With DFT (r2SCAN), we obtain for chalcopyrite CdGeAs2 a cell volume V of 404.1 Å³, a number of formula units Z of 4 and a volume per atom of 25.26 Å³.